DFT-HSE06 run on BaSn2Br6 (P-31m) finished: computed energy band gap = 3.40 eV
DFT-r2SCAN run on Sr2Ir4ZnGe3 (P-4m2) finished: incompressibility = 137 GPa
DFT-HSE06 run on K2RbBr3 (P-3m1) finished: computed energy band gap = 5.61 eV
HSE06 with spin–orbit coupling run on BeNaAs (P6_3/mmc), electron transport finished: S (300 K, doping 1e+18 cm⁻³) = -586 uV/K, S (300 K, doping 1e+19 cm⁻³) = -389 uV/K, S (300 K, doping 1e+20 cm⁻³) = -201 uV/K, S (300 K, doping 1e+21 cm⁻³) = -71 uV/K
r2SCANh run on Hg2ZnTe3 (Cmc2_1), on the lattice of CdHg2Te3 finished: computed energy band gap = 0.46 eV
r2SCAN with HSE06's shift run on amorphous Ge18Ga16Te66 (remark: a learned potential made the glass) finished: refractive index at a wavelength of 1550 nm = 3.970
DFT-r2SCAN run on FeNdGe2 (P-1) finished: net magnetic moment excluding 4f moments = 0.00 μB per formula unit
DFT-r2SCAN run on Ir5Mg2B2As (P4/mbm) finished: G-modulus = 100 GPa, Young's modulus (Y) = 262 GPa
HSE12 run on Ga5NiTaTi (P4/mmm) (remark: doubtful) finished: cell volume per atom = 15.2 Å^3/atom
PET-OMAD-S (machine-learned potential) run on Cu4As (I4/m), -1.2% uniaxial strain along [110] (remark: without LO-TO splitting) finished: maximum zone-center phonon frequency (no LO-TO splitting) = 199 1/cm
DFT-r2SCAN run on sinoite (disilicon dinitride oxide), nearest-neighbor C_N–N_O pair finished: E_b (C_N^{+} + N_O^{+} -> (C_N–N_O)^{2+}, energy released on pairing) = 0.21 eV, E_b (C_N^{0} + N_O^{+} -> (C_N–N_O)^{+}, energy released on pairing) = 0.42 eV, E_b (C_N^{0} + N_O^{0} -> (C_N–N_O)^{0}, energy released on pairing) = 0.05 eV, E_b (C_N^{0} + N_O^{-} -> (C_N–N_O)^{-}, energy released on pairing) = 0.11 eV, E_b (C_N^{-} + N_O^{-} -> (C_N–N_O)^{2-}, energy released on pairing) = -0.67 eV
vdW-DF run on Ca4Si2Se7S (Pm), +1.6% biaxial strain in the (100) plane finished: computed energy band gap = 2.51 eV
DFT-HSE06 run on monoclinic zirconium oxide (P2_1/c), Cl_O finished: metastable (2+/+) CTL above the VBM = 0.37 eV, metastable (2+/+) CTL below the CBM = 4.83 eV
DFT-r2SCAN run on CaLa2Au (Cmcm) finished: stiffness coefficient c44 = 13.3 GPa, stiffness coefficient c55 = 26.7 GPa, stiffness coefficient c66 = 16.1 GPa
DFT-r2SCAN run on Tl2Zn(H2P2O7)2·2H2O (P-1) finished: electric field gradient V_zz at Tl = -7.23 ×10²¹ V/m², EFG asymmetry parameter η at the Tl site = 0.29, electric field gradient V_zz at Zn = 0.54 ×10²¹ V/m², EFG asymmetry parameter η at the Zn site = 0.69, Zn quadrupolar coupling magnitude = 1.61 MHz, Zn NQR frequency ν_NQR (highest line) = 0.447 MHz
DFT-r2SCAN run on Ir8W (I4/mmm) finished: L* = 87, redness (a*) = -1, colour coordinate b* = 0.00, CIELAB chroma C* = 1